Simulation summary

When CuAgAu<sub>4</sub> [C2/m] is calculated with DFT (r2SCAN), the density of states at the Fermi level is 0.26 per eV per atom. We ran PBEsol+DMFT at 600 K with a fixed double counting on Fe<sub>2</sub>MnAl [I4/mmm] and found that its smaller of the magnetic-ion shares of the valence and conduction band edge states in DMFT, taken as 0 when no gap exists or a wide band sets it is 0.00 %. When Cs4Os2OCl10 [Pbca] is calculated with hybrid DFT (HSE06), the calculated band gap is 1.84 eV. We ran DFT (r2SCAN) on CeRhSi [Pnma] and found that its distance to the convex hull is 2 meV atom⁻¹, its cohesive energy E<sub>c</sub> is 5.70 eV atom⁻¹ and its calculated density is 8.13 g/cm^3. We ran r2SCAN+SOC on the Cs<sub>4</sub>TlCl<sub>5</sub>(110) surface [I4] (7.6 Å thick layer) (remark: doubtful: it includes the strain energy of another functional's geometry) and found that its specific surface energy is 0.18 J/m2. We ran DFT (r2SCAN) on Sr2PtAg [P21/m] and found that its intensity reflection coefficient at 450 nm is 39 %, its intensity reflection coefficient at 550 nm is 46 %, its intensity reflection coefficient at 633 nm is 52 % and its intensity reflection coefficient at 650 nm is 51 %. We ran DFT (PBEsol) on InAl<sub>3</sub>P<sub>2</sub>Sb<sub>2</sub> [Cm] and found that its lowest zone-center optical phonon frequency (negative if imaginary) is 49.29 cm⁻¹. We ran r2SCAN with HSE06's shift on amorphous Zr63Si23Ba14 oxide (remark: a learned potential made the glass) and found that its calculated Tauc band gap is 5.294 eV and its index of refraction at 633 nm is 1.958. We ran DFT (r2SCAN) on Ca<sub>5</sub>Al<sub>2</sub>Sn [I4/mcm] and found that its formation enthalpy is -0.40 eV atom⁻¹. When Cs2TaBr4F2 [C2/m] is calculated with r2SCAN+rVV10 shifted to the HSE06 gap, the index of refraction at 589 nm along a principal axis tilted 9° from a is 1.69, the refractive index n along [010] at λ = 589 nm is 1.84 and the index of refraction at 589 nm almost perpendicular to the ab-plane is 1.84. When Na2ZrF6 [P21/c] is calculated with DFT (r2SCAN), the effective hole mass parallel to b is 3.9 m₀ and the a-axis hole mass m<sub>h</sub>,a is 4.1 m₀. When CsAlSnF<sub>6</sub> [Cm] is calculated with DFT (r2SCAN), the m<sub>e</sub>* is 0.98 m₀.